First-principles data

When SrPdCuZn (R3m, #160) is calculated with r²SCAN, the absorption cross section per unit volume of a small sphere in water from 400 to 700 nm is 30 μm²/μm³ and the absorption cross section per unit volume of a small sphere in water from 700 to 1350 nm is 6.2 μm²/μm³.

When SrRh2SiP (I4mm, #107) is calculated with r²SCAN, the absorption cross section per unit volume of a small sphere in water from 400 to 700 nm is 19 μm²/μm³ and the absorption cross section per unit volume of a small sphere in water from 700 to 1350 nm is 6.5 μm²/μm³.

We ran r²SCAN on ScZr2TiO (P4/mmm, #123) and found that its absorption cross section per unit volume of a small sphere in water from 400 to 700 nm is 17 μm²/μm³ and its absorption cross section per unit volume of a small sphere in water from 700 to 1350 nm is 5.2 μm²/μm³.

When ScRhGe (P-62m) is calculated with r²SCAN, the absorption cross section per unit volume of a small sphere in water from 400 to 700 nm is 14 μm²/μm³ and the absorption cross section per unit volume of a small sphere in water from 700 to 1350 nm is 5.5 μm²/μm³.

We ran r²SCAN on C15 CaNi2 (Fd-3m) and found that its absorption cross section per unit volume of a small sphere in water from 400 to 700 nm is 22 μm²/μm³ and its absorption cross section per unit volume of a small sphere in water from 700 to 1350 nm is 5.0 μm²/μm³.

We ran r²SCAN on Fe4Rh5 (I4/mmm, #139) and found that its absorption cross section per unit volume of a small sphere in water from 400 to 700 nm is 9.6 μm²/μm³ and its absorption cross section per unit volume of a small sphere in water from 700 to 1350 nm is 3.1 μm²/μm³.

When Zn8GaAl2 (C2/m) is calculated with r²SCAN, the absorption cross section per unit volume of a small sphere in water from 400 to 700 nm is 6.2 μm²/μm³ and the absorption cross section per unit volume of a small sphere in water from 700 to 1350 nm is 0.41 μm²/μm³.

When VSi (P213, #198) is calculated with r²SCAN, the absorption cross section per unit volume of a small sphere in water from 400 to 700 nm is 14 μm²/μm³ and the absorption cross section per unit volume of a small sphere in water from 700 to 1350 nm is 4.8 μm²/μm³.

When Ba2Pt5Au5 (Pmmm) is calculated with r²SCAN, the absorption cross section per unit volume of a small sphere in water from 400 to 700 nm is 16 μm²/μm³ and the absorption cross section per unit volume of a small sphere in water from 700 to 1350 nm is 4.2 μm²/μm³.

When Sc3Pt3Al8 (C2/m, #12) is calculated with r²SCAN, the absorption cross section per unit volume of a small sphere in water from 400 to 700 nm is 14 μm²/μm³ and the absorption cross section per unit volume of a small sphere in water from 700 to 1350 nm is 4.8 μm²/μm³.

When Pd2Pt6B (Fm-3m) is calculated with r²SCAN, the absorption cross section per unit volume of a small sphere in water from 400 to 700 nm is 18 μm²/μm³ and the absorption cross section per unit volume of a small sphere in water from 700 to 1350 nm is 2.9 μm²/μm³.

When La2Pd6Al (R-3m, #166) is calculated with r²SCAN, the absorption cross section per unit volume of a small sphere in water from 400 to 700 nm is 14 μm²/μm³ and the absorption cross section per unit volume of a small sphere in water from 700 to 1350 nm is 6.4 μm²/μm³.

When Y2PtIn (P4/mmm) is calculated with r²SCAN, the absorption cross section per unit volume of a small sphere in water from 400 to 700 nm is 18 μm²/μm³ and the absorption cross section per unit volume of a small sphere in water from 700 to 1350 nm is 7.0 μm²/μm³.

We ran r²SCAN on La2Ni3Si6 (Cmmm, #65) and found that its absorption cross section per unit volume of a small sphere in water from 400 to 700 nm is 14 μm²/μm³ and its absorption cross section per unit volume of a small sphere in water from 700 to 1350 nm is 6.1 μm²/μm³.

When Fe6GeSi (P4/mmm) is calculated with r²SCAN, the absorption cross section per unit volume of a small sphere in water from 400 to 700 nm is 16 μm²/μm³ and the absorption cross section per unit volume of a small sphere in water from 700 to 1350 nm is 7.0 μm²/μm³.

We ran r²SCAN on WAlGe (P3212, #153) and found that its absorption cross section per unit volume of a small sphere in water from 400 to 700 nm is 7.7 μm²/μm³ and its absorption cross section per unit volume of a small sphere in water from 700 to 1350 nm is 3.4 μm²/μm³.